When ZnAlSbTe (Pmn2<sub>1</sub>) is calculated with r2SCAN, the bulk modulus is 52 GPa. When ordered Li<sub>0.2</sub>K<sub>0.4</sub>Rb<sub>0.4</sub>F (C2/m) is calculated with r2SCAN, the theoretical smallest direct gap is 6.492 eV. We ran r2SCAN on SnTa<sub>3</sub>S<sub>8</sub> (P6<sub>3</sub>mc) and found that its colour CIELAB (L*) is 63, its colour CIELAB (a*) is 3, its colour CIELAB (b*) is -7 and its colour CIELAB (C*) is 8. When TiNF (Pmmn) is calculated with r2SCAN+rVV10 shifted to the HSE06 gap, the refractive index at 589 nm (along a) is 2.61, the refractive index at 589 nm (along b) is 3.60 and the refractive index at 589 nm (along c) is 2.23. We ran r2SCAN on a dilute Bi solute in Ru7IrO16 (Immm) (remark: it replaces Ir) and found that its heat of solution at saturation is 1.32 eV and its change of volume is 11.5 Å³ per solute atom. We ran HSE06 with spin–orbit coupling on electrons in matlockite (PbClF) (P4/nmm) and found that its Seebeck coefficient at 300 K (doping 1e+18 per cm³) is -408 μV/K, its Seebeck coefficient at 300 K (doping 1e+19 per cm³) is -217 μV/K, its Seebeck coefficient at 300 K (doping 1e+20 per cm³) is -72 μV/K and its Seebeck coefficient at 300 K (doping 1e+21 per cm³) is -64 μV/K. When ordered ZrCu<sub>2</sub>Ga<sub>0.5</sub>Al<sub>0.5</sub> (P-3m1) is calculated with r2SCAN, the plasma frequency is 3.72 eV, the rms Fermi velocity is 4.61 ×10⁵ m/s, the resistivity times mean free path is 17.3 ×10⁻¹⁶ Ω m², the lowest plasma frequency is 3.60 eV, the highest plasma frequency is 3.77 eV and the resistivity times mean free path along best axis is 15.5 ×10⁻¹⁶ Ω m². When Cu<sub>3</sub>VSe<sub>4</sub> (P-43m) is calculated with r2SCANh, the volume is 22 Å³ per atom. When PdC<sub>4</sub>N<sub>2</sub>H<sub>6</sub>Br<sub>2</sub> (P2<sub>1</sub>/c) is calculated with r2SCAN with spin–orbit coupling, the r2SCAN gap with the coupling is 2.33 eV. We ran r2SCAN+rVV10 with HSE06 band edges on Fm-3m Ag(110) on P-3m1 CaZn2As2(0001) (remark: this method failed a lab check: a barrier's change between two metals on one substrate) and found that its electron barrier is 0.77 eV and its hole barrier is 0.45 eV. When Cu2AsBr5 (P1) is calculated with r2SCAN+rVV10, the hole mass (at 16° from [01−1]) is 1.7 m_e, the hole mass (at 5° from [111]) is 3.1 m_e and the hole mass (at 15° from [1−10]) is 3.8 m_e. When GaNb<sub>2</sub>F<sub>11</sub> (Ibam) is calculated with r2SCAN, the nearest neighbours (Nb–F) is 1.88 Å and the nearest neighbours (Ga–F) is 2.56 Å. We ran HSE06 on AgAsTeO<sub>6</sub> (P-31c) and found that its theoretical least direct gap is 2.11 eV, its theoretical band gap with spin-orbit coupling is 2.06 eV and its theoretical least direct gap with spin-orbit coupling is 2.06 eV. We ran r2SCAN on Au2SnSb (R-3m) and found that its resistivity times mean free path, ρλ (in the basal plane) is 8.138 10⁻¹⁶ Ω m² and its resistivity times mean free path, ρλ (along c) is 10.20 10⁻¹⁶ Ω m². When InGaO<sub>3</sub> II (single point on the r2SCAN geometry) is calculated with PBEsol-1/2, the theoretical least direct gap is 4.17 eV. As measured, InGaO3 (β-Ga2O3 type, C2/m) has a band gap of 3.3 eV (approximate). We ran r2SCAN on In2GaSn3 (C2/m) and found that its resistivity times mean free path along worst axis is 11.5 ×10⁻¹⁶ Ω m². We ran r2SCAN on ScP<sub>3</sub>O<sub>9</sub> (Cc) (remark: signs depend on the cell's orientation) and found that its Pockels coefficient (r51) is -0.24 pm/V, its Pockels coefficient (r62) is 0.10 pm/V, its Pockels coefficient (r53) is -0.10 pm/V and its Pockels coefficient (r31) is 0.01 pm/V. We ran r2SCAN with HSE06 band edges on V<sub>Ca</sub> in Ca<sub>2</sub>BiGaO<sub>6</sub> (P2<sub>1</sub>/c) and found that its transition level above valence band (+4/+3) is 0.35 eV, its transition level below conduction band (+4/+3) is 2.39 eV, its transition level above valence band (+3/+2) is 0.42 eV, its transition level below conduction band (+3/+2) is 2.33 eV, its transition level above valence band (+2/-2) is 1.51 eV and its transition level below conduction band (+2/-2) is 1.23 eV. When Ca<sub>2</sub>PtO<sub>4</sub> (Cmmm) (for T = 600 K) is calculated with r2SCAN, the median speed (heat carriers along the worst direction) is 2.2 km/s and the median lifetime (heat carriers along the worst direction) is 9.2 ps. When RbCuPuCl<sub>5</sub> (C2/c) is calculated with r2SCAN+U, the energy of formation is -1.9 eV per atom. We ran v2-sregTM on B<sub>4</sub>N<sub>3</sub>Sb (Amm2) and found that its theoretical band gap is 0.0 eV. When Sc<sub>4</sub>NiRu (P4/mmm) is calculated with r2SCAN, the elastic constant (C11) is 186 GPa, the elastic constant (C12) is 40.5 GPa, the elastic constant (C13) is 46.4 GPa, the elastic constant (C33) is 111 GPa, the elastic constant (C44) is 37.5 GPa and the elastic constant (C66) is 32.7 GPa. We ran r2SCAN on Ca<sub>2</sub>IrBiN (P4/mmm) and found that its reflectance (450 nm) is 44 %, its reflectance (550 nm) is 49 %, its reflectance (633 nm) is 51 % and its reflectance (650 nm) is 51 %. We ran r2SCAN on CrNi<sub>3</sub> (I4/mmm) and found that its volume is 11 Å³ per atom.